{"formula": "CsLu(BH4)4", "sg": "I41/a", "xc": "r2SCAN", "distance to the convex hull [meV/atom]": 0.0, "E_coh [eV/atom]": 3.42, "mass density [g cm⁻³]": 2.34}
{"formula": "Cs₂MnV₂O₆Br₂", "sg": "No. 35", "xc": "r2SCAN+U", "critical temperature for antiferromagnetic order [K]": 32, "mean-field estimate of the ordering temperature [K]": 80, "θCW [K]": -84, "spin wave (SW) bandwidth WSW [meV]": 8.3, "spin-wave velocity along the fastest direction [km s⁻¹]": 5.4}
{"formula": "Gd₂PdAuSe₅", "sg": "No. 2", "xc": "r2SCAN+rVV10", "calculated lowest direct bandgap [eV]": 0.49}
{"formula": "Tb2Co(SO4)2(TeO3)2", "sg": "P-1", "xc": "r2SCAN+U", "average cobalt spin moment with its induced spin polarisation included [μ_B]": 3}
{"formula": "FeRh₂Se₄", "sg": "No. 12", "case": "(100)-oriented surface, top layer a half-occupied layer of Fe, then 2 Se", "xc": "r2SCAN", "work function Φ [eV]": 4.0}
{"formula": "C₁₅H₉BrClN₂O₃Re", "sg": "No. 2", "xc": "r2SCAN+rVV10", "Vzz(Re) [×10²¹ V/m²]": 14.0, "asymmetry parameter of the electric field gradient at Re": 0.51, "Re quadrupolar coupling magnitude [MHz]": 658, "highest Re NQR frequency [MHz]": 189, "Vzz(Br) [×10²¹ V/m²]": 29.8, "asymmetry parameter of the electric field gradient at Br": 0.03}
{"formula": "Ca₃Pd₂Zn₃", "sg": "No. 63", "xc": "r2SCAN", "Vzz(Pd) [×10²¹ V/m²]": -2.69, "asymmetry parameter of the electric field gradient at Pd": 0.74, "Pd quadrupolar coupling magnitude [MHz]": 43.0, "highest Pd NQR frequency [MHz]": 11.9}
{"formula": "Lu6Ge4O17", "sg": "P2/c", "case": "F on O's site, site 4g at 0.49 0.42 0.61, in the growth that favours it most", "xc": "r2SCAN with HSE06 band edges", "defect formation energy at the valence band maximum (q = +1) [eV]": -2.61, "defect formation energy at the valence band maximum (q = 0) [eV]": 2.35, "defect formation energy at the valence band maximum (q = -1) [eV]": 5.97}